LaBiO2Se (P21/m, monoclinic) | r²SCAN | conventional cell volume 212.2 Å³ | number of formula units Z 2
cubic perovskite PbSnO3 (Pm-3m, cubic) | r²SCAN | volume of the unit cell (Z = 1) 67.97 Å³ | volume per atom 13.59 Å³
ZnSnCl6 (R-3, rhombohedral) | PBEsol | unit cell volume (hexagonal axes, Z = 3) 545.5 Å³
Fe5(OH)2F8 (Cm, monoclinic) | r2SCAN+U | unit cell volume 381.1 Å³ | number of formula units Z 2 | volume per atom 11.21 Å³
(SOF3)(BF4) (R3m, rhombohedral) | r2SCAN+D4 | cell volume V (hexagonal axes) 378.9 Å³ | number of formula units Z 3
Ti2TaVSi4 (Pmmm) | vdW-DF | unit cell volume 122.1 Å³ | number of atoms in the cell 8
Na (R-3m) | MACE-MPA-0 (machine-learned potential) | unit cell volume (hexagonal axes) 109.9 Å³ | number of atoms in the cell 3
CoPt7 (I4/mmm, tetragonal) | PET-OMat-S (machine-learned potential) | cell volume V 242.1 Å³ | number of atoms in the cell 16
La2Rh2Cd (P4/mbm, tetragonal) | r²SCAN | unit cell volume (10 atoms) 233.0 Å³ | volume per atom 23.30 Å³
Ag2SiTe2Se (Cmc21, orthorhombic) | r2SCAN+rVV10 | conventional cell volume 668.6 Å³ | number of formula units Z 4
FeIrPtNi (P2/m, monoclinic) | PBE (remark: not the ground state) | cell volume (4 atoms) 54.24 Å³ | volume per atom 13.56 Å³
KAgO (I4/mmm, tetragonal) | PET-OMAD-S+D3(BJ) (machine-learned potential) | conventional cell volume 489.5 Å³ | number of formula units Z 8 | volume per atom 20.40 Å³
Ba2HfO4 (I4/mmm, tetragonal) | r²SCAN | cell volume V (14 atoms) 235.0 Å³ | volume per atom 16.79 Å³
KTlS5 (Cm, monoclinic) | PBEsol | unit-cell volume (Z = 2) 361.8 Å³
K4Ag2SbBi (Amm2, orthorhombic) | r²SCAN | unit cell volume 557.7 Å³ | number of atoms in the cell 16 | volume per atom 34.85 Å³
Sr2Ni4InSn3 (P-4m2, tetragonal) | r²SCAN | conventional cell volume 207.6 Å³ | number of atoms in the cell 10